Within r2SCAN+rVV10, Ga(010)/X1 oxyorthosilicate-structured La2SiO5(100) is found to have an interfacial separation of 2.35 Å.
The (112) facet of tetragonal Al2IrFe (I4/mmm, tetragonal) was studied in DFT (r2SCAN), where its E_vac − EF equals 4.78 eV.
orthorhombic IrCoV2La (Cmcm, orthorhombic) was studied in DFT (r2SCAN), where its density of states within about 0.2 eV of the Fermi energy equals 0.741 states/eV per atom.
Within r2SCAN+U shifted to the HSE06 gap, rhombohedral Cu2Ti3NbP6O24 (R3, rhombohedral) is found to have a long-wavelength refractive index of 2.10, an ε∞ of 4.41, an index of refraction at 589 nm of 1.58, a long-wavelength birefringence of 0.467, a Δn at 589 nm of 0.487 and an optical absorption edge at 1 μm⁻¹ (direct transitions only) of 1.18 eV.
Within DFT (r2SCAN), Ac4TiO4Se4 (C2/m) is found to have an Ac 6d orbital occupancy per atom of 1.3, a barycentre of the filled part of the Ac 6d band referenced to the valence band edge Ev of -2.76 eV, an Ac 5f orbital occupancy per atom of 0.5, a barycentre of the filled part of the Ac 5f band referenced to the valence band edge Ev of -2.24 eV, a Ti 3d orbital occupancy per atom of 2.2 and a barycentre of the filled part of the Ti 3d band referenced to the valence band edge Ev of -3.10 eV.
Within DFT (r2SCAN), β-CdC2O4 is found to have a formation energy from the elements of -1.28 eV/atom.
tetragonal PaKCs2F8 (I-4m2, tetragonal) was studied in DFT (r2SCAN), where its gap to the next-higher conduction band equals 0.00 eV, its hole mass equals 42 m₀, its density of states effective mass of holes equals 29 m₀, its Nv at 300 K equals 3.8e+21 per cm³ and its energy spacing of the two uppermost valence bands equals 0.00 eV.
Within DFT (r2SCAN), hexagonal MnScB4 (P6/mmm, hexagonal) is found to have a Re εr at 633 nm wavelength of 2.7 and an optical dielectric constant (imaginary part, 633 nm) of 16.
orthorhombic ordered MgSe0.5S0.5 (Pna21, orthorhombic) was studied in hybrid DFT (HSE06), where its calculated minimum vertical gap between the valence and conduction bands equals 4.03 eV and its calculated band gap including spin-orbit coupling equals 3.96 eV.
Within hybrid DFT (HSE06), monoclinic GaSc3In2N6 (Pm, monoclinic) is found to have a calculated electronic band gap of 2.34 eV.
Within r2SCAN+rVV10 shifted to the HSE06 gap, hexagonal YLaH2I4 (P-6m2, hexagonal) is found to have a long-wavelength refractive index of 2.25, an ε∞ of 5.06, an index of refraction at 589 nm of 2.35, a long-wavelength birefringence of 0.017, a Δn at 589 nm of 0.026 and an Abbe's number of 18.
Tl2Ag2GeTe4 (Fmm2) was studied in r2SCAN+rVV10, where its D_calc equals 7.52 g/cm3, its energy above the convex hull of competing phases equals 0 meV atom⁻¹ and its atomization energy per atom equals 2.99 eV/atom.